Computed values

| Crystal | Space group | Theory | Share of Rashba's pattern in the valence edge's spins in HSE06 [%] |
|---|---|---|---|
| Cu2HgSiTe2S2 | C2, No. 5 | HSE06 with spin-orbit coupling | 33 |